First-principles data

Calculations on MoFePtNi (I4̄m2, tetragonal) with MACE-MPA-0 (machine-learned potential) yield a volume of the conventional unit cell (Z = 2) of 107.1 Å³.

With DFT (PBEsol), we obtain for orthorhombic PdSn a volume of the conventional unit cell of 151.4 Å³ and a number of formula units Z of 4.

Calculations on Pt₈Cu₂ZnHg (I4/mmm, tetragonal) with HSE06 hybrid DFT yield a volume of the conventional unit cell (24 atoms) of 356.7 Å³.

Calculations on Li₂Bi₂O₂SSe (P4mm, tetragonal) with r2SCAN+rVV10 yield a volume of the conventional unit cell of 134.9 Å³ and a number of atoms in the cell of 8.

With DFT (PBEsol), we obtain for Si3C2 (Cm) a volume of the conventional unit cell (Z = 4) of 234.7 Å³.

Calculations on CrTi₂HfC₄ (Cm, monoclinic) with MACE-MPA-0 (machine-learned potential) yield a volume of the conventional unit cell of 163.8 Å³, a number of atoms in the cell of 16 and a volume per atom of 10.24 Å³.

With r2SCAN meta-GGA, we obtain for BaCaAgZn (F4̄3m, cubic) a volume of the conventional unit cell of 474.1 Å³ and a number of formula units Z of 4.

Calculations on Pt₃Zn₄ (R3̄m, rhombohedral) with DFT (PBEsol) yield a volume of the conventional unit cell (hexagonal axes, Z = 3) of 317.6 Å³.